La3 O7 Ta1 (space group P-1), holes in the valence band | HSE06 + spin-orbit coupling (remark: The holes are so heavy that they may hop rather than move in bands, which the calculation assumes) | maximum power factor divided by relaxation time at 300 K 11 ×10¹⁰ W/(m K² s) | maximum power factor divided by relaxation time at 600 K 13 ×10¹⁰ W/(m K² s) | maximum power factor divided by relaxation time at 900 K 13 ×10¹⁰ W/(m K² s)
YAuO2 (space group R-3m), electrons | HSE06 + spin-orbit coupling | maximum power factor divided by relaxation time at 300 K 11 ×10¹⁰ W/(m K² s) | maximum power factor divided by relaxation time at 600 K 29 ×10¹⁰ W/(m K² s) | maximum power factor divided by relaxation time at 900 K 51 ×10¹⁰ W/(m K² s)
Hf1 In2 S3 (space group P2_1/m), holes in the valence band | HSE06 + spin-orbit coupling | maximum power factor divided by relaxation time at 300 K 6.6 ×10¹⁰ W/(m K² s) | maximum power factor divided by relaxation time at 600 K 12 ×10¹⁰ W/(m K² s) | maximum power factor divided by relaxation time at 900 K 16 ×10¹⁰ W/(m K² s)
CdZnTe2 (space group P3m1), holes | HSE06 + spin-orbit coupling | highest power factor normalised by the relaxation time at 300 K with a Seebeck coefficient of magnitude no less than 100 microvolts per K 2.5 ×10¹⁰ W/(m K² s) | highest power factor normalised by the relaxation time at 600 K with a Seebeck coefficient of magnitude no less than 100 microvolts per K 14 ×10¹⁰ W/(m K² s)
Ag1 Ba1 La1 S1 Te2 (space group Cmcm), mobile electrons | r2SCAN + spin-orbit coupling | maximum power factor divided by relaxation time at 300 K 3.3 ×10¹⁰ W/(m K² s) | maximum power factor divided by relaxation time at 600 K 9.1 ×10¹⁰ W/(m K² s) | maximum power factor divided by relaxation time at 900 K 16 ×10¹⁰ W/(m K² s)
Ba1 S3 (space group P-42_1m), mobile electrons | r2SCAN + spin-orbit coupling | highest power factor normalised by the relaxation time at 300 K with a Seebeck coefficient of magnitude no less than 100 microvolts per K 6.9 ×10¹⁰ W/(m K² s) | highest power factor normalised by the relaxation time at 600 K with a Seebeck coefficient of magnitude no less than 100 microvolts per K 27 ×10¹⁰ W/(m K² s)
Ni1 O3 Sr1 (space group P6_3mc), holes in the valence band | r2SCAN+U + spin-orbit coupling | maximum power factor divided by relaxation time at 300 K 5.8 ×10¹⁰ W/(m K² s) | maximum power factor divided by relaxation time at 600 K 13 ×10¹⁰ W/(m K² s) | maximum power factor divided by relaxation time at 900 K 24 ×10¹⁰ W/(m K² s)
B1 Pr1 Pt3 (space group P4mm), mobile electrons | r2SCAN + spin-orbit coupling (remark: The undoped crystal's own electrons and holes change the coefficient by 10 μV/K or more up to 10²⁰ per cm³ at 300 K, up to 10²¹ at 600 K and up to 10²¹ at 900 K, and the second set's often at heavier doping and lower temperature too. Those values hang on the overlap, and on giving electrons and holes the same relaxation time. r2SCAN can close a real gap. In the DFT code and without spin-orbit coupling, HSE06 gives these bands no gap) | maximum power factor divided by relaxation time at 300 K 0.29 ×10¹⁰ W/(m K² s) | maximum power factor divided by relaxation time at 600 K 1.0 ×10¹⁰ W/(m K² s) | maximum power factor divided by relaxation time at 900 K 1.7 ×10¹⁰ W/(m K² s)
Ba2 La1 Nb1 O6 (space group C2/m), mobile electrons | HSE06 + spin-orbit coupling | highest power factor normalised by the relaxation time at 300 K with a Seebeck coefficient of magnitude no less than 100 microvolts per K 17 ×10¹⁰ W/(m K² s)
Bi3 O16 V4 Y1 (space group C222), holes in the valence band | r2SCAN + spin-orbit coupling | maximum power factor divided by relaxation time at 300 K 12 ×10¹⁰ W/(m K² s) | maximum power factor divided by relaxation time at 600 K 20 ×10¹⁰ W/(m K² s) | maximum power factor divided by relaxation time at 900 K 25 ×10¹⁰ W/(m K² s)
AgInSeS (space group I212121), holes | r2SCAN + spin-orbit coupling (remark: The undoped crystal's own electrons and holes change the coefficient by 10 μV/K or more up to 10¹⁸ per cm³ at 600 K and up to 10¹⁹ at 900 K, and the second set's often at heavier doping and lower temperature too. Those values, of which some even have their sign reversed, hang on the gap, and on giving electrons and holes the same relaxation time. r2SCAN usually makes a gap too narrow. HSE06 gives these bands a gap of 1.23 eV) | maximum power factor divided by relaxation time at 300 K 9.1 ×10¹⁰ W/(m K² s) | maximum power factor divided by relaxation time at 600 K 28 ×10¹⁰ W/(m K² s) | maximum power factor divided by relaxation time at 900 K 42 ×10¹⁰ W/(m K² s)
Zn5Te4S (space group Imm2), holes | r2SCAN + spin-orbit coupling | highest power factor normalised by the relaxation time at 900 K with a Seebeck coefficient of magnitude no less than 100 microvolts per K 17 ×10¹⁰ W/(m K² s)
As1 K3 (space group P6_3/mmc), mobile electrons | HSE06 + spin-orbit coupling | maximum power factor divided by relaxation time at 300 K 1.6 ×10¹⁰ W/(m K² s) | maximum power factor divided by relaxation time at 600 K 4.3 ×10¹⁰ W/(m K² s) | maximum power factor divided by relaxation time at 900 K 8.0 ×10¹⁰ W/(m K² s)
Cd2 O7 Ta2 (space group Fd-3m), holes in the valence band | r2SCAN + spin-orbit coupling | maximum power factor divided by relaxation time at 300 K 36 ×10¹⁰ W/(m K² s) | maximum power factor divided by relaxation time at 600 K 44 ×10¹⁰ W/(m K² s) | maximum power factor divided by relaxation time at 900 K 45 ×10¹⁰ W/(m K² s)
Ba2Sb2O2Se3 (space group C2/m), holes | r2SCAN + spin-orbit coupling (remark: The undoped crystal's own electrons and holes change the coefficient by 10 μV/K or more up to 10¹⁸ per cm³ at 900 K, and the second set's often at heavier doping and lower temperature too. Those values hang on the gap, and on giving electrons and holes the same relaxation time. r2SCAN usually makes a gap too narrow. HSE06 gives these bands a gap of 1.39 eV) | highest power factor normalised by the relaxation time at 300 K with a Seebeck coefficient of magnitude no less than 100 microvolts per K 10 ×10¹⁰ W/(m K² s)
TiSnS3 (space group Pnma), holes | HSE06 + spin-orbit coupling | maximum power factor divided by relaxation time at 300 K 5.5 ×10¹⁰ W/(m K² s) | maximum power factor divided by relaxation time at 600 K 12 ×10¹⁰ W/(m K² s) | maximum power factor divided by relaxation time at 900 K 18 ×10¹⁰ W/(m K² s)